First-principles data

When SrLaKSSe2 in Cmcm is calculated with PET-OMAD-S (machine-learned potential), the unit-cell volume is 1445 Å³ and the number of atoms in the cell is 24.

We ran r²SCAN+D3(BJ) on SnSi2 in P6/mmm and found that its volume of the conventional unit cell is 58.95 Å³, its number of atoms in the cell is 3 and its volume per atom is 19.65 Å³.

We ran r²SCAN+SOC on SrNi3ZnAl in P2/m and found that its cell volume is 94.11 Å³, its number of atoms in the cell is 6 and its volume per atom is 15.69 Å³.

We ran r²SCAN+rVV10 on RbAlF4 in P4/mmm and found that its volume of the unit cell (Z = 1) is 82.50 Å³ and its volume per atom is 13.75 Å³.

When HfTiFe4 in F-43m is calculated with GAM (remark: doubtful), the volume of the conventional unit cell is 343.5 Å³ and the number of formula units Z is 4.

We ran r2SCAN meta-GGA on Tb4Se5 in I4/m and found that its cell volume V (18 atoms) is 472.9 Å³.

We ran r2SCAN meta-GGA on LiHf24Si15 in Imm2 and found that its unit cell volume is 1438 Å³, its number of atoms in the cell is 80 and its volume per atom is 17.98 Å³.

We ran r2SCAN meta-GGA on potassium trifluorostannate(II) in R-3 and found that its unit cell volume (hexagonal axes) is 579.6 Å³ and its number of atoms in the cell is 30.